DFT results

Task: estimate the DFT (PBEsol) result for LaGa3O6 (space group Pc).
Answer: volume of the unit cell (Z = 2) 217.3 Å³

Q: What does DFT-LDA give for Pb4As (space group I4/mmm)?
A: The volume of the unit cell (Z = 2) is 267.4 Å³.

Q: What does DFT (PBEsol) give for rock-salt CsF?
A: The volume of the unit cell is 211.2 Å³ and the number of atoms in the cell is 8.

Task: estimate the DFT (PBEsol) result for Ta4NbMo (space group Amm2).
Answer: volume of the unit cell (12 atoms) 205.6 Å³ and volume per atom 17.14 Å³

Task: estimate the DFT (PBE) result for Ti2CSi (space group R-3m).
Answer: volume of the unit cell (hexagonal axes) 157.6 Å³ and number of atoms in the cell 12

Task: estimate the SevenNet-0 (machine-learned potential) result for LiHS (space group Pcca).
Answer: volume of the unit cell 387.8 Å³ and number of atoms in the cell 24

Task: estimate the r2SCAN meta-GGA result for La8FeCo2 (space group C2/m).
Answer: volume of the unit cell 695.9 Å³ and number of formula units Z 2

Task: estimate the r2SCAN meta-GGA result for Pb5SnSe6 (space group P4/mmm).
Answer: volume of the unit cell 349.5 Å³ and number of formula units Z 1

Task: estimate the DFT (PBEsol) result for Pt4SiGe (space group I41/amd).
Answer: volume of the unit cell 380.3 Å³ and number of formula units Z 4

Task: estimate the PET-OMat-S (machine-learned potential) result for hexagonal YAlO3 (space group P63/mmc).
Answer: volume of the unit cell 120.0 Å³ and number of atoms in the cell 10

Q: What does SG4 give for Zn4CdS4Te (space group I4/m)?
A: The volume of the unit cell is 359.6 Å³ and the number of formula units Z is 2.

Task: estimate the r2SCAN meta-GGA result for ordered Sc0.8Ga0.2N (space group Immm).
Answer: volume of the unit cell (20 atoms) 220.4 Å³ and volume per atom 11.02 Å³